Computed values

PET-MAD-S 1.6 (machine-learned potential) run on Zr10Cu4InGa [Cmmm] (remark: doubtful: it relaxed to a cell whose proportions differ from the given one's by over 8%) finished: unit cell volume = 613.5 Å³, number of formula units Z = 2, volume per atom = 19.17 Å³
HSE06 hybrid DFT run on Ruddlesden–Popper Cs₂PbCl₂I₂ finished: unit-cell volume = 634.5 Å³, number of atoms in the cell = 14
r2SCAN+U run on Li₄Mn₃O₈ [R3̄m, rhombohedral] finished: cell volume (hexagonal axes, 45 atoms) = 415.4 Å³, volume per atom = 9.230 Å³
r2SCAN+rVV10 run on SnSiS₃ [P1, triclinic] finished: unit cell volume = 506.6 Å³, number of formula units Z = 4, volume per atom = 25.33 Å³